Computed values

- trigonal SrCu<sub>2</sub>GeSe<sub>4</sub> [P3<sub>1</sub>21, no. 152]: r2SCAN meta-GGA unit cell volume (24 atoms) 578.6 Å³
- Mo2H3 [P-3m1]: DFT (PBE) unit cell volume (5 atoms) 38.95 Å³
- orthorhombic ordered In<sub>0.8</sub>Al<sub>0.2</sub>P<sub>0.2</sub>As<sub>0.8</sub> [Imm2, no. 44]: r2SCAN+rVV10 unit cell volume 527.7 Å³, number of atoms in the cell 20, volume per atom 26.39 Å³
- tetragonal VCu<sub>3</sub> [I4/mmm, no. 139]: r2SCAN meta-GGA unit cell volume 95.18 Å³, number of atoms in the cell 8
- rhombohedral Sb<sub>2</sub>O<sub>2</sub>Te [R3m, no. 160]: rev-vdW-DF2 unit cell volume (hexagonal axes, Z = 3) 302.1 Å³
- zinc-blende GaSb [F-43m]: DFT (PBE) unit cell volume 240.0 Å³, number of formula units Z 4, volume per atom 30.00 Å³
- rhombohedral ordered In<sub>0.5</sub>Ga<sub>0.5</sub>O [R3m, no. 160]: PBE+D3(BJ) unit cell volume (hexagonal axes) 182.1 Å³, number of atoms in the cell 12, volume per atom 15.17 Å³
- LiLuO2 [R-3m]: r2SCAN meta-GGA unit cell volume (hexagonal axes) 138.0 Å³, number of atoms in the cell 12, volume per atom 11.50 Å³